Calculated properties

r²SCAN run on AsSeY2 in I41/amd finished: shear modulus G = 53.8 GPa, elastic modulus = 132 GPa, Poisson's ratio (μ) = 0.23, ρ_calc = 5.67 g/cc, bulk modulus of elasticity = 82.3 GPa, Ranganathan–Ostoja-Starzewski anisotropy index = 0.84
DFT-LDA run on Ge3Si3N8 in R3, +1.5% uniaxial strain along [0001] finished: CBM effective mass = 0.42 m₀
r2SCAN shifted to the HSE06 gap run on O2Si in Pna21 finished: n(0) = 1.46, electronic contribution to the dielectric constant = 2.13, refractive index at a wavelength of 589 nm = 1.47, long-wavelength birefringence = 0.004, birefringence at a wavelength of 589 nm = 0.004, Abbe value = 91; vs lab value: O2Si (amorphous): electronic permittivity 2.13 (293 K, square of refractive index); O2Si (quartz, P3121): refractive index 1.544 (at 589 nm, birefringent), size of the birefringence 0.009 (approximate value)
r²SCAN run on Bi2Ge2Zr5 in Cmce finished: mean Bader atomic volume of zirconium = 16.7 Å3, mean Bader atomic volume of germanium = 23.8 Å3, mean Bader atomic volume of bismuth = 34.0 Å3
r2SCAN+SOC run on BaF6Pt in R-3m, positive charge carriers (holes) (remark: The holes are so heavy that they may hop rather than move in bands, which the calculation assumes) finished: maximum S²σ/τ at 300 K = 2.9 ×10¹⁰ W/(m K² s), maximum S²σ/τ at 600 K = 1.6 ×10¹⁰ W/(m K² s), maximum S²σ/τ at 900 K = 1.1 ×10¹⁰ W/(m K² s)
r²SCAN run on La6C2O3N in C2/m finished: shortest La–N distance = 2.62 Å, shortest La–C distance = 2.63 Å, shortest La–O distance = 2.64 Å
r²SCAN run on IrLaTi in P4/nmm finished: EFG asymmetry parameter η at the La site = 0.00, electric field gradient Vzz at Ti = 3.15 ×10²¹ V/m², EFG asymmetry parameter η at the Ti site = 0.00
r2SCAN with HSE06 band edges run on Al2B2CaO7 in R-3c, La incorporated on the Ca sublattice (La_{Ca}), at the chemical potential limit most favorable to the defect finished: formation energy (EF = Eg/2) = 0.15 eV
r²SCAN run on KIn2F8 in C2/m finished: energy above the convex hull = 24 meV atom⁻¹, cohesive energy per atom = 3.77 eV/atom, ρ_calc = 4.88 g/cc
r2SCAN+rVV10 run on Ca2IBr3 in P-3m1 finished: magnitude of CQ(Br) = 23.0 MHz, highest zero-field quadrupole resonance frequency of the Br nuclei = 11.9 MHz
r2SCAN shifted to the HSE06 gap run on NaPu(CO3)2 in Pmc21 finished: n(0) = 1.70, electronic contribution to the dielectric constant = 2.90, refractive index at a wavelength of 589 nm = 1.72, long-wavelength birefringence = 0.117, birefringence at a wavelength of 589 nm = 0.120, Abbe value = 49
r²SCAN run on Ag3CaSr in Cmcm finished: real part of the relative permittivity at 633 nm = -10, optical dielectric constant (imaginary part, 633 nm) = 10
r2SCAN+U run on Sr3NiScO6 in C2/c finished: electric field gradient Vzz at Ni = -6.63 ×10²¹ V/m², EFG asymmetry parameter η at the Ni site = 0.36, magnitude of CQ(Ni) = 26.0 MHz, highest zero-field quadrupole resonance frequency of the Ni nuclei = 13.3 MHz, electric field gradient Vzz at Sc = -6.25 ×10²¹ V/m², EFG asymmetry parameter η at the Sc site = 0.22
r²SCAN run on Ge2Y (061) in Cmmm finished: E_surf = 0.74 J/m^2
HSE run on Rb3AuBr2 in Immm, on the lattice of Rb3AuI2 finished: calculated bandgap energy = 3.62 eV
r²SCAN run on Nb12MoO33 in P1 (remark: signs depend on the cell's orientation) finished: piezoelectric strain constant d31 = 0.0 pC/N, piezoelectric strain constant d32 = 0.0 pC/N, piezoelectric strain constant d33 = 0.0 pC/N, piezoelectric strain constant d34 = 0.0 pC/N, piezoelectric strain constant d35 = 0.7 pC/N, piezoelectric strain constant d36 = -1.0 pC/N
r²SCAN run on GeHfRh in Pnma finished: cell volume per atom = 16.3 Å^3/atom
r²SCAN run on AsCNbTi in P-6m2 finished: N(EF) = 0.24 per eV per atom
r²SCAN run on Al4La2Pt3Si in P-4m2 finished: ρλ along the worst axis = 54.8 ×10⁻¹⁶ Ω m²
rVV10 run on Au2Ge3 in P63/mmc finished: calculated bandgap energy = 0.00 eV
r2SCAN+rVV10 run on BrCaCl in P3m1 finished: energy above the convex hull = 19 meV atom⁻¹, cohesive energy per atom = 4.20 eV/atom, ρ_calc = 2.89 g/cc
r2SCAN+rVV10 shifted to the HSE06 gap run on PaRb2Te6Y2 in C2/m finished: n(0) = 2.31, electronic contribution to the dielectric constant = 5.32, refractive index at a wavelength of 589 nm = 2.48, long-wavelength birefringence = 0.179, birefringence at a wavelength of 589 nm = 0.277, direct absorption edge (α = 1 μm⁻¹) = 2.25 eV
r2SCAN+rVV10 run on C17H23Cl2N3O2Zn in P1 finished: n(N 2p) per atom summed over filled states = 3.7, DOS-weighted average of E − E_VBM over occupied N 2p states = -3.85 eV, n(H 1s) per atom summed over filled states = 0.7, DOS-weighted average of E − E_VBM over occupied H 1s states = -4.80 eV, n(Zn 3d) per atom summed over filled states = 10, DOS-weighted average of E − E_VBM over occupied Zn 3d states = -4.45 eV
r²SCAN run on TlCm3O6 in Cmc21 finished: mean Bader atomic volume of thallium = 19.0 Å3, average QTAIM atomic volume of Cm = 17.3 Å3, mean Bader atomic volume of oxygen = 13.8 Å3
r²SCAN run on LaNiZn (10-10) in P-62m, top layer a half layer of Zn, then Ni and, on the other side, top layer a half layer of Zn, then LaNiZn finished: surface energy averaged over both terminations = 1.08 J/m^2, azimuthally averaged mean surface stress (tensile > 0) = 0.6 N/m
r²SCAN run on ScTaCr4 in F-43m (remark: metallic, and in good metals electrons carry most of the heat) finished: K/μ = 2.68, longitudinal sound velocity = 6.05 km s⁻¹, transverse sound velocity = 3.02 km s⁻¹, Debye sound velocity vD = 3.39 km s⁻¹, TD = 418 K, minimum lattice contribution to the thermal conductivity = 1.2 W m-1 K-1
HSE run on AlO4P in C2 finished: calculated bandgap energy = 7.43 eV; vs lab value: AlO4P (phase not stated): optical gap 8.1 eV
r2SCAN+rVV10 shifted to the HSE06 gap run on Mg2CdZn2Se5 in Imm2 finished: calculated absorption threshold measured from the band-gap energy = 0.16 eV, direct absorption edge (α = 10 μm⁻¹) = 3.66 eV, absorption coefficient at 589 nm from direct transitions = 0.00 per μm, ideal solar cell efficiency for a 0.5 μm thick absorber with direct absorption only = 10.6 %
r2SCAN+rVV10 run on Ca2K3Se6U in C2/m finished: electric field gradient Vzz at Ca = 0.67 ×10²¹ V/m², EFG asymmetry parameter η at the Ca site = 0.11, magnitude of CQ(Ca) = 0.659 MHz, highest zero-field quadrupole resonance frequency of the Ca nuclei = 0.141 MHz
r²SCAN run on InNOZn in Pmc21, 300 K finished: frequency ω at which the normalized cumulative κL of 100 nm grains reaches 50% = 82 cm^-1, frequency ω at which the normalized cumulative κL of 100 nm grains reaches 90% = 162 cm^-1
HSE run on I6K2LiY in Fm-3m finished: calculated Eg (direct) = 4.016 eV
r²SCAN run on AgAuBe4 in Pmn21, non-spin-polarized finished: E_form = 0.08 eV/atom